DFT results

## BiInY2 in Cmcm, #63
r2SCAN+rVV10 results
energy above the hull (EAH): 23 meV per atom
cohesive energy: 4.34 eV/atom
total DOS at the Fermi energy: 0.48 per eV per atom
unenhanced Sommerfeld coefficient γ: 4.56 mJ/(mol K²)
calculated density: 7.01 g/cm^3
formation energy with SOC: -0.859 eV/atom

## Sc8GaSn2 in C2/m
r2SCAN meta-GGA results
energy above the hull (EAH): 115 meV per atom
cohesive energy: 4.18 eV/atom
total DOS at the Fermi energy: 0.86 per eV per atom
unenhanced Sommerfeld coefficient γ: 22.4 mJ/(mol K²)
calculated density: 4.33 g/cm^3
formation energy with SOC: -0.405 eV/atom

## Co2Pt3Rh3 in Pmmm, #47
r2SCAN meta-GGA results
energy above the hull (EAH): 11 meV per atom
cohesive energy: 5.43 eV/atom
total DOS at the Fermi energy: 0.85 per eV per atom
unenhanced Sommerfeld coefficient γ: 16.00 mJ/(mol K²)
calculated density: 15.14 g/cm^3
formation energy with SOC: -0.078 eV/atom

## BaCuLaSeTe2 in Cmcm, #63
r2SCAN+rVV10 results
C_V at 50 K: 79.8 J/(mol K)
C_V at 100 K: 123.6 J/(mol K)
C_V at 200 K: 142.2 J/(mol K)
C_V at 298 K: 146.4 J/(mol K)
C_V at 600 K: 148.8 J/(mol K)
C_V at 1000 K: 149.4 J/(mol K)

## NiSbSn in R-3m, -1% biaxial strain in the (0001) plane
PBEsol+DMFT results
electronic specific-heat coefficient γ: 4.005 mJ/(mol K²)

## Ag2NiSn2 in P-6m2, #187, fixed NiCu2Sn2 cell
PBEsol+DMFT results
electronic specific-heat coefficient γ: 3.060 mJ/(mol K²)

## AgF2MnSe in P4/mmm, #123
r2SCAN meta-GGA results
energy above the hull (EAH): 95 meV per atom
cohesive energy: 3.76 eV/atom
total DOS at the Fermi energy: 0.23 per eV per atom
unenhanced Sommerfeld coefficient γ: 2.70 mJ/(mol K²)
calculated density: 5.65 g/cm^3

## GeV7 in Pm-3, #200
PBEsol+DMFT results
electronic specific-heat coefficient γ: 27.024 mJ/(mol K²)

## CrN3Zn2 in Cmc21, #36
r2SCAN meta-GGA results
energy above the hull (EAH): 42 meV per atom
cohesive energy: 3.76 eV/atom
total DOS at the Fermi energy: 0.16 per eV per atom
unenhanced Sommerfeld coefficient γ: 2.34 mJ/(mol K²)
calculated density: 5.51 g/cm^3

## H21Li21Pd16 in Pmmm, #47
r2SCAN, harmonic, at constant volume results
isochoric heat capacity at 298 K from r2SCAN harmonic lattice dynamics: 969 J/(mol K)

## Ti2CoNi in P4/mmm
r2SCAN meta-GGA results
energy above the hull (EAH): 39 meV per atom
cohesive energy: 5.05 eV/atom
total DOS at the Fermi energy: 0.87 per eV per atom
unenhanced Sommerfeld coefficient γ: 8.24 mJ/(mol K²)
calculated density: 6.63 g/cm^3

## CuPdTiZn in F-43m, #216
r2SCAN meta-GGA results
energy above the hull (EAH): 43 meV per atom
cohesive energy: 3.91 eV/atom
total DOS at the Fermi energy: 0.78 per eV per atom
unenhanced Sommerfeld coefficient γ: 7.40 mJ/(mol K²)
calculated density: 8.39 g/cm^3

## Au3Mn3Pd2 in P-62m, #189
r2SCAN meta-GGA results
energy above the hull (EAH): 60 meV per atom
cohesive energy: 3.87 eV/atom
total DOS at the Fermi energy: 0.28 per eV per atom
unenhanced Sommerfeld coefficient γ: 5.28 mJ/(mol K²)
calculated density: 12.46 g/cm^3
formation energy with SOC: -0.352 eV/atom

## Zr2TaB6 in P6/mmm
r2SCAN meta-GGA results
energy above the hull (EAH): 13 meV per atom
cohesive energy: 7.22 eV/atom
total DOS at the Fermi energy: 0.20 per eV per atom
unenhanced Sommerfeld coefficient γ: 4.23 mJ/(mol K²)
calculated density: 8.03 g/cm^3
formation energy with SOC: -0.941 eV/atom

## C2HfN2V2Zr in C2/m, #12
PBEsol+DMFT results
electronic specific-heat coefficient γ: 25.520 mJ/(mol K²)

## CuHf2Sb3 in P-4m2, #115
PET-OMAD-S (machine-learned potential) results
minimum optical phonon frequency ω_min at the Γ point (imaginary modes negative): 56.96 cm-1
orientation-averaged linear thermal expansion coefficient α_L(300 K): 13.48 ppm/°C
mean Gruneisen parameter ⟨γ⟩ (300 K): 2.039
isobaric heat capacity at room temperature: 148.98 J/(mol K)
S(298.15 K): 247.20 J/(mol K)

## Mo2NbSe4Te2 in P3m1, #156
PBEsol+DMFT results
electronic specific-heat coefficient γ: 21.861 mJ/(mol K²)

## GdRuGa3 in Pm-3m
r2SCAN meta-GGA results
energy above the hull (EAH): 17 meV per atom
cohesive energy: 4.37 eV/atom
total DOS at the Fermi energy: 0.36 per eV per atom
unenhanced Sommerfeld coefficient γ: 4.20 mJ/(mol K²)
calculated density: 8.82 g/cm^3

## Co2Ti4Zn5 in P2/m, #10
r2SCAN meta-GGA results
energy above the hull (EAH): 108 meV per atom
cohesive energy: 3.45 eV/atom
total DOS at the Fermi energy: 0.57 per eV per atom
unenhanced Sommerfeld coefficient γ: 14.9 mJ/(mol K²)
calculated density: 6.56 g/cm^3

## Ag3La2ScSn4 in P-4m2, #115
r2SCAN meta-GGA results
energy above the hull (EAH): 76 meV per atom
cohesive energy: 3.89 eV/atom
total DOS at the Fermi energy: 0.23 per eV per atom
unenhanced Sommerfeld coefficient γ: 5.4 mJ/(mol K²)
calculated density: 7.31 g/cm^3
formation energy with SOC: -0.542 eV/atom

## BaCuNa2O8V2 in C2/c, #15
r2SCAN meta-GGA results
C_V at 50 K: 56 J/(mol K)
C_V at 100 K: 137 J/(mol K)
C_V at 200 K: 227 J/(mol K)
C_V at 298 K: 270 J/(mol K)
C_V at 600 K: 322 J/(mol K)
C_V at 1000 K: 339 J/(mol K)

## Ag6Ga3Mg2 in P-1, #2
r2SCAN meta-GGA results
energy above the hull (EAH): 32 meV per atom
cohesive energy: 2.71 eV/atom
total DOS at the Fermi energy: 0.24 per eV per atom
unenhanced Sommerfeld coefficient γ: 6.3 mJ/(mol K²)
calculated density: 7.75 g/cm^3

## Mg2Rh2Zn in P4/mbm, #127
r2SCAN meta-GGA results
energy above the hull (EAH): 27 meV per atom
cohesive energy: 3.59 eV/atom
total DOS at the Fermi energy: 0.37 per eV per atom
unenhanced Sommerfeld coefficient γ: 4.40 mJ/(mol K²)
calculated density: 6.62 g/cm^3

## Au2In2Pd3 in C2/m, #12
PBEsol+DMFT results
electronic specific-heat coefficient γ: 4.865 mJ/(mol K²)